First-principles data

| Crystal | Symmetry | Functional | Result |
|---|---|---|---|
| CsFeSnSe3 | Fmmm | r²SCAN linear response, Monte Carlo | Néel point calculated by the linear-response method 534 K |
| CsZn4BiAs2 | P4/mmm | r²SCAN+rVV10 | ΔE_f -0.26 eV/atom |